Simulation summary

crystal & space group & method & result \\
\hline
GeC & P6$_3$/mmc, no. 194 & GFN1-xTB (tight binding) & unit cell volume (4 atoms) 44.47 Å³; volume per atom 11.12 Å³ \\
CoNiSi4 & Fd-3m & GFN1-xTB (tight binding) & volume of the conventional unit cell (96 atoms) 1361 Å³ \\
CoCuGeSi & Pmc2$_1$, no. 26 & GGA-PBEsol & conventional cell volume (8 atoms) 102.9 Å³ \\
Ba$_2$Y$_2$Si$_2$O$_9$ & P2$_1$/c, no. 14 & r2SCAN0 & unit cell volume (Z = 4) 911.4 Å³ \\
MnAl$_6$ intermetallic & Cmcm, no. 63 & LDA & unit-cell volume 409.6 Å³; number of atoms in the cell 28 \\
SrMg2Sb2 & C2/m & AM05 & conventional cell volume 301.4 Å³; number of formula units Z 2 \\
Ge$_2$WO$_5$ & P2$_1$/c, no. 14 & r²SCAN & unit cell volume 385.0 Å³; number of atoms in the cell 32 \\
Pb$_2$BiNbO$_6$ (lead bismuth niobium oxide) & P4/mmm, no. 123 & SevenNet-l3i5 (machine-learned potential) & volume of the conventional unit cell (Z = 1) 156.0 Å³ \\
K2Mg2Si2O7 & P-31m & LAK & unit cell volume (Z = 1) 147.9 Å³ \\
RuPt$_2$Ni$_3$Si$_3$ (ruthenium platinum nickel silicide) & Amm2, no. 38 & GGA-PBEsol & unit-cell volume (Z = 2) 221.0 Å³ \\
Ag$_4$Cu intermetallic & P4/mmm, no. 123 & r2SCAN+D3(BJ) & unit cell volume 157.3 Å³; number of formula units Z 2 \\
Ti$_5$Sb$_3$ (titanium antimonide) & P6$_3$/mcm, no. 193 & r²SCAN & unit-cell volume (Z = 2) 303.8 Å³; volume per atom 18.99 Å³ \\
Ga$_2$Al$_3$P$_2$As$_3$ & Imm2, no. 44 & GGA-PBE & cell volume (20 atoms) 449.7 Å³ \\
Ca7Mn16SiAs16 & Cm & r²SCAN & cell volume V 1712 Å³; number of formula units Z 2 \\
Zn$_2$GeSiN$_4$ & Pc, no. 7 & MACE-MPA-0 (machine-learned potential) & unit cell volume 179.7 Å³; number of atoms in the cell 16 \\
KLi$_2$Ni$_2$N$_2$ (potassium lithium nickel nitride) & Cmmm, no. 65 & r2SCAN+rVV10 & volume of the unit cell (Z = 2) 198.1 Å³; volume per atom 14.15 Å³ \\